First-principles data

r2SCAN+rVV10 predicts that cubic Y2O3 (Ia-3) has a unit cell volume (80 atoms) of 1186 Å³. GGA-PBEsol gives tetragonal Ni$_5$Ga$_4$Al (#123) a unit cell volume (10 atoms) of 118.3 Å³ and a volume per atom of 11.83 Å³. r²SCAN predicts that trigonal Co$_2$GaGe$_2$ (#164) has a unit cell volume of 67.11 Å³ and a number of atoms in the cell of 5. r²SCAN predicts that orthorhombic Ba$_2$PbSi$_2$O$_6$(SO$_4$) (#62) has a unit cell volume (Z = 4) of 979.8 Å³. r²SCAN predicts that UFe₄Al₈ (I4/mmm, no. 139) has a unit cell volume of 382.5 Å³ and a number of formula units Z of 2. GGA-PBEsol predicts that Hf2CP (R-3m) has a unit cell volume (hexagonal axes) of 177.4 Å³ and a number of formula units Z of 3. HSE gives hexagonal Sc$_2$TeS (#194) a unit cell volume of 165.8 Å³, a number of formula units Z of 2 and a volume per atom of 20.73 Å³. GGA-PBEsol predicts that rhombohedral Ba$_2$CuO$_2$Cl (#166) has a unit cell volume (hexagonal axes) of 436.2 Å³, a number of atoms in the cell of 18 and a volume per atom of 24.23 Å³.